r2SCAN+rVV10 predicts that NaZr6Al6C9Sb2 (space group P-3m1) has a total spin moment per formula unit of 0.00 μB.

r2SCAN+rVV10 predicts that Cs2AgPBr6 (space group Fm-3m) has a total spin moment per formula unit of 0.00 μB.

r2SCAN+rVV10 gives NaGaGeSe4 (space group I-4) a total spin moment per formula unit of 0.00 μB.

r2SCAN+rVV10 gives anti-La2O3-type Mg3N2 a total spin moment per formula unit of 0.00 μB.

r2SCAN predicts that Ba2SrRuS6 (space group R-3) (remark: not the ground state) has a total spin moment per formula unit of 4.00 μB.

r2SCAN predicts that AlB4O6N (space group F-43m) has a total spin moment per formula unit of 0.00 μB.

r2SCAN predicts that Ba4MnIr4Cu (space group P2/m) has a total spin moment per formula unit of 0.00 μB.

r2SCAN gives Ta4CoCuAl4 (space group Amm2) (remark: another spin order may be lower) a total spin moment per formula unit of 1.60 μB.

LDA predicts that TlMnBr3 (space group Pm-3m) has a total spin moment per formula unit of 0.00 μB.

HSEsol predicts that InAlTe2 (space group I4/mcm) has a total spin moment per formula unit of 0.00 μB.

r2SCAN predicts that Zr4Nb4C3N5 (space group P4mm) has a total spin moment per formula unit of 0.00 μB.

r2SCAN predicts that LiLu2OsO6 (space group P2_1/c) has a total spin moment per formula unit of 0.00 μB.

r2SCAN gives EuPt2Al2 (space group Fmmm) a total spin moment per formula unit of 7.12 μB.

r2SCAN gives AlN3 (space group C2) a total spin moment per formula unit of 0.00 μB.

r2SCAN+rVV10 gives Rb2KNpCl6 (space group P2_1/c) a total spin moment per formula unit of 4.0 μB.

r2SCAN predicts that BaY2WTe6 (space group P-3m1) (remark: the magnetic order is undecided) has a total spin moment per formula unit of 1.88 μB.